{"formula": "C26H22Bi2Br6S4", "sg": "P-1", "xc": "r2SCAN with spin–orbit coupling", "valence spin splitting [meV]": 0.00, "valence spin splitting coefficient α [eV Å]": 0.00, "conduction spin splitting [meV]": 0.00, "conduction spin splitting coefficient α [eV Å]": 0.00}
{"formula": "BaThBr6", "sg": "Pmma", "case": "K_Ba, growth conditions giving the lowest defect formation energy", "xc": "r2SCAN+rVV10 with HSE06 band edges", "remark": "further charges may be stable", "formation energy with Fermi level at valence band top (charge 0) [eV]": 1.20, "formation energy with Fermi level at valence band top (charge -1) [eV]": 2.13}
{"formula": "KNaNbCl6", "sg": "P-31c", "xc": "r2SCAN+rVV10", "energy of formation [eV per atom]": -1.87}
{"formula": "Y2CI2", "sg": "P-3m1", "xc": "SevenNet-l3i5+D3(BJ) (machine-learned potential)", "bulk modulus [GPa]": 40}